With MACE-MPA-0+D3(BJ) (machine-learned potential), we obtain for Sc2SiGeTe6 (space group R3) a VRH shear modulus G of 18.38 GPa, a Young's modulus E in the Hill approximation of 45.46 GPa, an elastic stiffness c11 of 72.45 GPa, an elastic stiffness c12 of 19.00 GPa, an elastic stiffness c13 of 10.73 GPa and an elastic stiffness c33 of 43.33 GPa.